| crystal | space group | experiment | theory | result |
|---|---|---|---|---|
| PbSiO₃ | Pmmn | PbSiO3 (phase not stated): refractive index = 2.01 | SCAN | photon energy at which the absorption coefficient reaches 10 μm⁻¹ 4.275 eV; reflectivity R(λ = 589 nm) 13.44 %; n at 589 nm 2.157; absorption index k at 589 nm 0.000; n at 193 nm 2.207; absorption index k at 193 nm 0.985 |
| W₉TeO₃₀ | Pmma | - | DFT-HSE06 | ΔH_f -1.97 eV/atom |